Computed values

YbIrIn (space group Pnma, No. 62) was studied in r2SCAN meta-GGA, where its conventional cell volume equals 252.7 Å³, its number of atoms in the cell equals 12 and its volume per atom equals 21.06 Å³.

Within DFT (PBEsol), Zr3TiN4 (space group Pm-3m, No. 221) is found to have a conventional cell volume (8 atoms) of 90.33 Å³.

Within rVV10, HHgCl3 (space group P-1) is found to have a conventional cell volume (10 atoms) of 245.9 Å³.

MnRuCl6 (space group C2/m, No. 12) was studied in rev-vdW-DF2, where its conventional cell volume (Z = 2) equals 350.3 Å³.

Within r2SCAN meta-GGA, Ga3B3As4Sb2 (space group P3m1, No. 156) is found to have a conventional cell volume (Z = 1) of 238.4 Å³ and a volume per atom of 19.87 Å³.

Co2MoVSb4 (space group P-6m2, No. 187) was studied in PW91, where its conventional cell volume (8 atoms) equals 150.7 Å³ and its volume per atom equals 18.84 Å³.

TaCu2 (space group P63/mmc, No. 194) was studied in DFT (PBEsol), where its conventional cell volume (6 atoms) equals 81.82 Å³.

Within r2SCAN+rVV10, Ba3SrPt (space group C2/m, No. 12) is found to have a conventional cell volume of 1016 Å³, a number of formula units Z of 4 and a volume per atom of 50.82 Å³.

Within r2SCAN meta-GGA, HfNiP2 (space group P4/nmm, No. 129) is found to have a conventional cell volume of 113.1 Å³ and a number of atoms in the cell of 8.

Within TM, Rb2LiIrBr6 (space group P-3m1, No. 164) is found to have a conventional cell volume of 287.0 Å³, a number of atoms in the cell of 10 and a volume per atom of 28.70 Å³.

Within r2SCAN meta-GGA, CeRh2As2 (space group P4/nmm, No. 129) is found to have a conventional cell volume of 182.5 Å³ and a number of formula units Z of 2.

Within DFT-LDA, tetragonal silicon disulfide (space group I-42d, No. 122) is found to have a conventional cell volume of 245.1 Å³ and a number of atoms in the cell of 12.

PtAu2Zn (space group P4/mmm, No. 123) was studied in WC, where its conventional cell volume equals 63.17 Å³ and its number of atoms in the cell equals 4.

Within r2SCAN meta-GGA, Co2Pt2Ni3 (space group P-1, No. 2) is found to have a conventional cell volume (Z = 1) of 85.09 Å³.

Within DFT (PBEsol), MgHgO2 (space group C2/c, No. 15) is found to have a conventional cell volume (16 atoms) of 208.5 Å³.

MgWN2 (space group P63/mmc, No. 194) was studied in r2SCAN meta-GGA, where its conventional cell volume (Z = 2) equals 77.44 Å³.

Within PET-OMat-S (machine-learned potential), GaBAsSb (space group R3m, No. 160) is found to have a conventional cell volume (hexagonal axes) of 246.0 Å³ and a number of atoms in the cell of 12.

Mo4SiC2P (space group P-6m2) was studied in BEEF-vdW, where its conventional cell volume (Z = 1) equals 102.8 Å³.

LuScCu2O2Se2 (space group P4mm) was studied in r2SCAN meta-GGA, where its conventional cell volume (Z = 1) equals 122.7 Å³.

Lu5In (space group P4/mmm, No. 123) was studied in r2SCAN meta-GGA, where its conventional cell volume (Z = 1) equals 165.9 Å³ and its volume per atom equals 27.64 Å³.

HfZr3Si3Ge (space group Pm, No. 6) was studied in DFT (PBE), where its conventional cell volume equals 143.2 Å³, its number of atoms in the cell equals 8 and its volume per atom equals 17.90 Å³.

Ni3Sb (space group P63/mmc, No. 194) was studied in DFT (PBE), where its conventional cell volume equals 104.1 Å³ and its number of atoms in the cell equals 8.

Within r2SCAN meta-GGA, lutetium oxysulfate (space group C2/c, No. 15) is found to have a conventional cell volume (36 atoms) of 403.6 Å³.

Within HSE06 hybrid DFT, LuBiO4 (space group C2/c, No. 15) is found to have a conventional cell volume (Z = 4) of 304.9 Å³.